Computed values

compound; space group; method; result
Cr1 O6 W1; P4/mmm, #123; revPBE; "conventional cell volume 105.5 Å³; number of atoms in the cell 8; volume per atom 13.19 Å³"
pyrochlore yttrium zirconate; -; r2SCAN meta-GGA; unit cell volume (88 atoms) 1155 Å³
Na3IrO4; Cmmm; r2SCAN meta-GGA; "unit cell volume (Z = 2) 184.8 Å³; volume per atom 11.55 Å³"
Ba1 Lu2 Mg1 O5; Immm, #71; r2SCAN meta-GGA; "cell volume V (18 atoms) 237.8 Å³; volume per atom 13.21 Å³"
S5 Te1 Zr1; Amm2, #38; MACE-MPA-0 (machine-learned potential); "volume of the conventional unit cell 447.7 Å³; number of atoms in the cell 14"
Zn₄Si₂O₇(OH)₂·H₂O; Imm2, #44; AM05; "unit-cell volume 463.6 Å³; number of formula units Z 2; volume per atom 11.59 Å³"
TaIrCu3Ni; R3m; HSE06 hybrid DFT; "unit cell volume (hexagonal axes) 224.4 Å³; number of formula units Z 3"
Ni1 Si1 Ta1; Pnma, #62; r2SCAN meta-GGA; unit-cell volume (Z = 4) 158.9 Å³
Li5 O5 Ta1; C2/m, #12; r2SCAN+D3(BJ)-ATM; unit-cell volume (22 atoms) 210.4 Å³
Al3 In1 O6; R3, #146; SevenNet-0 (machine-learned potential); "unit cell volume (hexagonal axes) 291.3 Å³; number of formula units Z 3"
wurtzite cadmium selenide; P6₃mc, #186; DFT-LDA; "volume of the conventional unit cell 109.5 Å³; number of atoms in the cell 4"
La1 S4 Y3; Pm3̄m, #221; GGA-PBEsol; "conventional cell volume 171.6 Å³; number of atoms in the cell 8; volume per atom 21.46 Å³"
LiCdPtSn; F-43m; MACE-MPA-0 (machine-learned potential); unit-cell volume (16 atoms) 286.3 Å³
Hf3ZrCN2; R3m; r2SCAN meta-GGA; "volume of the unit cell (hexagonal axes, 21 atoms) 288.5 Å³; volume per atom 13.74 Å³"
Ba1 O1 Te1 Zn1; P3m1, #156; r2SCAN+rVV10; "unit cell volume (Z = 1) 101.0 Å³; volume per atom 25.24 Å³"
Cs3AuSn4; Pmmn; r2SCAN meta-GGA; "unit-cell volume 701.8 Å³; number of formula units Z 2; volume per atom 43.86 Å³"
C15 ZrFe₂; -; r2SCAN meta-GGA; "conventional cell volume 357.8 Å³; number of atoms in the cell 24; volume per atom 14.91 Å³"
CsRbClI; R3m; DFT-LDA; "volume of the unit cell (hexagonal axes) 493.5 Å³; number of formula units Z 3"
Ge1 Mg4 N8 Si2 Sn1; P1, #1; GGA-PBEsol; "cell volume V 187.3 Å³; number of formula units Z 1"
CoPtRu2Si5; P3m1; PET-OMat-S (machine-learned potential); "volume of the conventional unit cell 133.6 Å³; number of atoms in the cell 9; volume per atom 14.85 Å³"
Sr1 Zn5; P6/mmm, #191; HSE06 hybrid DFT; conventional cell volume (6 atoms) 114.4 Å³
tetragonal CsO2; I4/mmm; HSE06 hybrid DFT; "volume of the conventional unit cell 146.9 Å³; number of formula units Z 2"
Cd1 Ge2 P4 Zn1; I4̄, #82; r2SCAN+rVV10; "cell volume V 335.2 Å³; number of formula units Z 2"
Cd3 Hg2 S1 Te4; R3m, #160; r2SCAN+rVV10; volume of the conventional unit cell (hexagonal axes, 30 atoms) 979.4 Å³
Li2GeS3; Cmc21; r2SCAN meta-GGA; "cell volume 490.3 Å³; number of formula units Z 4"
InAl7N8; Pm; PET-OMat-S (machine-learned potential); "volume of the conventional unit cell 179.5 Å³; number of formula units Z 1; volume per atom 11.22 Å³"
Mo2 W5; R3̄m, #166; GGA-PBEsol; "unit cell volume (hexagonal axes) 327.5 Å³; number of formula units Z 3; volume per atom 15.59 Å³"
B2 LuAu; Pm-3m; RPBE; "unit cell volume 45.62 Å³; number of atoms in the cell 2; volume per atom 22.81 Å³"
Ba1 O4 Ru1; I4₁/a, #88; r2SCAN meta-GGA; cell volume (Z = 4) 400.6 Å³
VHfCN; P4/nmm; MACE-MPA-0 (machine-learned potential); "cell volume V 85.59 Å³; number of formula units Z 2"
Al1 N2 Sc1; R3m, #160; PET-OMat-S+D3(BJ) (machine-learned potential); "volume of the unit cell (hexagonal axes) 148.4 Å³; number of formula units Z 3"
Al2 Lu5 N2 Y1; I4/mmm, #139; MACE-MPA-0 (machine-learned potential); "unit cell volume 406.1 Å³; number of atoms in the cell 20"